With DFT-r2SCAN, we obtain for SrCaGa (#62) a formation energy relative to the convex hull of 22 meV/atom, an E_coh per atom of 2.59 eV per atom, a density of states at the Fermi level of 0.67 per eV per atom, an unrenormalised electronic heat capacity coefficient of 4.77 mJ/(mol K²) and a theoretical density of 3.30 g/cm³.

With DFT-r2SCAN, we obtain for ScRh₄In₃ (#139) a formation energy relative to the convex hull of 0.0 meV/atom, an E_coh per atom of 4.85 eV per atom, a density of states at the Fermi level of 0.38 per eV per atom, an unrenormalised electronic heat capacity coefficient of 7.28 mJ/(mol K²) and a theoretical density of 10.14 g/cm³.

With DFT-r2SCAN, we obtain for Ti2Nb3Cu2 (C2/m) a formation energy relative to the convex hull of 86 meV/atom, an E_coh per atom of 5.20 eV per atom, a density of states at the Fermi level of 0.92 per eV per atom, an unrenormalised electronic heat capacity coefficient of 15.19 mJ/(mol K²) and a theoretical density of 7.46 g/cm³.

Calculations on Y₅Bi (#65) with DFT-r2SCAN yield a formation energy relative to the convex hull of 130 meV/atom, an E_coh per atom of 4.07 eV per atom, a density of states at the Fermi level of 0.84 per eV per atom, an unrenormalised electronic heat capacity coefficient of 11.82 mJ/(mol K²), a theoretical density of 5.82 g/cm³ and a spin-orbit-corrected formation energy per atom of -0.236 eV per atom.

Calculations on YMg₃Zn₈ (#160) with DFT-r2SCAN yield a formation energy relative to the convex hull of 31 meV/atom, an E_coh per atom of 1.97 eV per atom, a density of states at the Fermi level of 0.30 per eV per atom, an unrenormalised electronic heat capacity coefficient of 8.6 mJ/(mol K²) and a theoretical density of 5.62 g/cm³.

With DFT-r2SCAN, we obtain for A15 Zr₃Hg a formation energy relative to the convex hull of 0.0 meV/atom, an E_coh per atom of 4.60 eV per atom, a density of states at the Fermi level of 0.73 per eV per atom, an unrenormalised electronic heat capacity coefficient of 6.88 mJ/(mol K²), a theoretical density of 9.04 g/cm³ and a spin-orbit-corrected formation energy per atom of -0.263 eV per atom.

Calculations on Ni₄Pd₂O₉ (#165) with r²SCAN+U yield a formation energy relative to the convex hull of 40 meV/atom, a density of states at the Fermi level of 0.24 per eV per atom, an unrenormalised electronic heat capacity coefficient of 8.7 mJ/(mol K²) and a theoretical density of 6.63 g/cm³.

With r²SCAN+rVV10, we obtain for ThSbTe (#129) a formation energy relative to the convex hull of 0.0 meV/atom, an E_coh per atom of 5.11 eV per atom, a density of states at the Fermi level of 0.41 per eV per atom, an unrenormalised electronic heat capacity coefficient of 2.91 mJ/(mol K²), a theoretical density of 8.94 g/cm³ and a spin-orbit-corrected formation energy per atom of -1.224 eV per atom.

Calculations on Ti₅Au₆Zn (#71) with DFT-r2SCAN yield a formation energy relative to the convex hull of 63 meV/atom, an E_coh per atom of 4.18 eV per atom, a density of states at the Fermi level of 0.67 per eV per atom, an unrenormalised electronic heat capacity coefficient of 19.0 mJ/(mol K²), a theoretical density of 12.22 g/cm³ and a spin-orbit-corrected formation energy per atom of -0.431 eV per atom.

Calculations on Cu₂GaTeS₂ (#9) with DFT-r2SCAN yield a formation energy relative to the convex hull of 64 meV/atom, an E_coh per atom of 3.58 eV per atom, a density of states at the Fermi level of 0.52 per eV per atom, an unrenormalised electronic heat capacity coefficient of 7.26 mJ/(mol K²), a theoretical density of 5.20 g/cm³ and a spin-orbit-corrected formation energy per atom of -0.439 eV per atom.

Calculations on Zr₂IrPt₅ (#55) with DFT-r2SCAN yield a formation energy relative to the convex hull of 10 meV/atom, an E_coh per atom of 6.92 eV per atom, a density of states at the Fermi level of 0.40 per eV per atom, an unrenormalised electronic heat capacity coefficient of 7.60 mJ/(mol K²), a theoretical density of 17.4 g/cm³ and a spin-orbit-corrected formation energy per atom of -1.027 eV per atom.

Calculations on ScMgNiIr (F-43m) with DFT-r2SCAN yield a formation energy relative to the convex hull of 67 meV/atom, an E_coh per atom of 4.96 eV per atom, a density of states at the Fermi level of 0.30 per eV per atom, an unrenormalised electronic heat capacity coefficient of 2.84 mJ/(mol K²), a theoretical density of 8.72 g/cm³ and a spin-orbit-corrected formation energy per atom of -0.570 eV per atom.

Calculations on Pd₃Cu₅Au₃ (#8) with DFT-r2SCAN yield a formation energy relative to the convex hull of 38 meV/atom, an E_coh per atom of 3.92 eV per atom, a density of states at the Fermi level of 0.28 per eV per atom, an unrenormalised electronic heat capacity coefficient of 7.3 mJ/(mol K²), a theoretical density of 13.09 g/cm³ and a spin-orbit-corrected formation energy per atom of -0.109 eV per atom.

Calculations on Ag₂Cu₂Cl₇ (#12) with r²SCAN+rVV10 yield a formation energy relative to the convex hull of 95 meV/atom, an E_coh per atom of 2.80 eV per atom, a density of states at the Fermi level of 0.31 per eV per atom, an unrenormalised electronic heat capacity coefficient of 7.9 mJ/(mol K²) and a theoretical density of 3.70 g/cm³.

With DFT-r2SCAN, we obtain for BaSr₇ (#225) a formation energy relative to the convex hull of 0.0 meV/atom, an E_coh per atom of 1.83 eV per atom, a density of states at the Fermi level of 0.87 per eV per atom, an unrenormalised electronic heat capacity coefficient of 16.48 mJ/(mol K²) and a theoretical density of 2.66 g/cm³.

Calculations on Er₂Rh₃Ge₅ (#15) with DFT-r2SCAN yield a formation energy relative to the convex hull of 9 meV/atom, a density of states at the Fermi level of 0.44 per eV per atom, an unrenormalised electronic heat capacity coefficient of 10.3 mJ/(mol K²) and a theoretical density of 9.58 g/cm³.

With r²SCAN+rVV10, we obtain for BaBi₂Sb (#123) a formation energy relative to the convex hull of 102 meV/atom, an E_coh per atom of 3.08 eV per atom, a density of states at the Fermi level of 0.50 per eV per atom, an unrenormalised electronic heat capacity coefficient of 4.72 mJ/(mol K²), a theoretical density of 8.68 g/cm³ and a spin-orbit-corrected formation energy per atom of -0.572 eV per atom.

With DFT-r2SCAN, we obtain for GeNbS2 (P63/mmc) a formation energy relative to the convex hull of 134 meV/atom, an E_coh per atom of 4.86 eV per atom, a density of states at the Fermi level of 0.29 per eV per atom, an unrenormalised electronic heat capacity coefficient of 2.72 mJ/(mol K²) and a theoretical density of 4.87 g/cm³.

With DFT-r2SCAN, we obtain for ScCoSi3 (I4mm) a formation energy relative to the convex hull of 85 meV/atom, an E_coh per atom of 5.06 eV per atom, a density of states at the Fermi level of 0.29 per eV per atom, an unrenormalised electronic heat capacity coefficient of 3.45 mJ/(mol K²) and a theoretical density of 4.31 g/cm³.

Calculations on ScHfFeRu (#99) with DFT-r2SCAN yield a formation energy relative to the convex hull of 132 meV/atom, an E_coh per atom of 5.71 eV per atom, a density of states at the Fermi level of 0.79 per eV per atom, an unrenormalised electronic heat capacity coefficient of 7.40 mJ/(mol K²), a theoretical density of 9.61 g/cm³ and a spin-orbit-corrected formation energy per atom of -0.379 eV per atom.

Calculations on Sc₁₀In₃Sb₃ (#189) with DFT-r2SCAN yield a formation energy relative to the convex hull of 0.0 meV/atom, an E_coh per atom of 4.18 eV per atom, a density of states at the Fermi level of 0.51 per eV per atom, an unrenormalised electronic heat capacity coefficient of 19.4 mJ/(mol K²), a theoretical density of 5.15 g/cm³ and a spin-orbit-corrected formation energy per atom of -0.737 eV per atom.

In experiments on Os3Be17 (Im-3), the density is 6.586 g/cm³ (X-ray density). Calculations on Os₃Be₁₇ (#204) with DFT-r2SCAN yield a formation energy relative to the convex hull of 0.0 meV/atom, an E_coh per atom of 4.73 eV per atom, a density of states at the Fermi level of 0.13 per eV per atom, an unrenormalised electronic heat capacity coefficient of 6.2 mJ/(mol K²), a theoretical density of 6.64 g/cm³ and a spin-orbit-corrected formation energy per atom of -0.282 eV per atom.

Calculations on Ca₃Sn (#194) with DFT-r2SCAN yield a formation energy relative to the convex hull of 50 meV/atom, an E_coh per atom of 2.90 eV per atom, a density of states at the Fermi level of 0.28 per eV per atom, an unrenormalised electronic heat capacity coefficient of 2.60 mJ/(mol K²), a theoretical density of 3.18 g/cm³ and a spin-orbit-corrected formation energy per atom of -0.524 eV per atom.

Calculations on CrSb₂O₂Se₃ (#139) with DFT-r2SCAN yield a formation energy relative to the convex hull of 373 meV/atom, an E_coh per atom of 3.42 eV per atom, a density of states at the Fermi level of 0.48 per eV per atom, an unrenormalised electronic heat capacity coefficient of 9.12 mJ/(mol K²), a theoretical density of 6.54 g/cm³ and a spin-orbit-corrected formation energy per atom of -0.681 eV per atom.

Calculations on Ba₅Pt₂ (#15) with DFT-r2SCAN yield a formation energy relative to the convex hull of 63 meV/atom, an E_coh per atom of 3.66 eV per atom, a density of states at the Fermi level of 0.71 per eV per atom, an unrenormalised electronic heat capacity coefficient of 11.76 mJ/(mol K²), a theoretical density of 6.20 g/cm³ and a spin-orbit-corrected formation energy per atom of -0.544 eV per atom.

With r²SCAN+rVV10, we obtain for In₃TeSe₃ (#148) a formation energy relative to the convex hull of 109 meV/atom, an E_coh per atom of 3.15 eV per atom, a density of states at the Fermi level of 0.20 per eV per atom, an unrenormalised electronic heat capacity coefficient of 3.29 mJ/(mol K²), a theoretical density of 5.69 g/cm³ and a spin-orbit-corrected formation energy per atom of -0.498 eV per atom.

With DFT-r2SCAN, we obtain for LiY₂Si₂ (#127) a formation energy relative to the convex hull of 53 meV/atom, an E_coh per atom of 4.54 eV per atom, a density of states at the Fermi level of 0.53 per eV per atom, an unrenormalised electronic heat capacity coefficient of 6.25 mJ/(mol K²) and a theoretical density of 3.71 g/cm³.

Calculations on Ni3SnSe4 (C2) with DFT-r2SCAN yield a formation energy relative to the convex hull of 112 meV/atom, an E_coh per atom of 3.68 eV per atom, a density of states at the Fermi level of 0.34 per eV per atom, an unrenormalised electronic heat capacity coefficient of 6.40 mJ/(mol K²), a theoretical density of 5.94 g/cm³ and a spin-orbit-corrected formation energy per atom of -0.260 eV per atom.

With DFT-r2SCAN, we obtain for CoAl4 (Cmmm) a formation energy relative to the convex hull of 72 meV/atom, an E_coh per atom of 4.05 eV per atom, a density of states at the Fermi level of 0.20 per eV per atom, an unrenormalised electronic heat capacity coefficient of 2.40 mJ/(mol K²) and a theoretical density of 3.71 g/cm³.

With DFT-r2SCAN, we obtain for Eu2Pt3Sn5 (Cmc21) a formation energy relative to the convex hull of 0.0 meV/atom, an E_coh per atom of 4.58 eV per atom, a density of states at the Fermi level of 0.48 per eV per atom, an unrenormalised electronic heat capacity coefficient of 11.3 mJ/(mol K²), a theoretical density of 10.91 g/cm³ and a spin-orbit-corrected formation energy per atom of -0.794 eV per atom.

Calculations on CuAg₅Au₂ (#55) with DFT-r2SCAN yield a formation energy relative to the convex hull of 38 meV/atom, an E_coh per atom of 3.15 eV per atom, a density of states at the Fermi level of 0.27 per eV per atom, an unrenormalised electronic heat capacity coefficient of 5.04 mJ/(mol K²), a theoretical density of 12.43 g/cm³ and a spin-orbit-corrected formation energy per atom of -0.020 eV per atom.

Calculations on Ta₅W₂ (#166) with DFT-r2SCAN yield a formation energy relative to the convex hull of 5 meV/atom, an E_coh per atom of 8.02 eV per atom, a density of states at the Fermi level of 0.94 per eV per atom, an unrenormalised electronic heat capacity coefficient of 15.47 mJ/(mol K²), a theoretical density of 17.41 g/cm³ and a spin-orbit-corrected formation energy per atom of -0.061 eV per atom.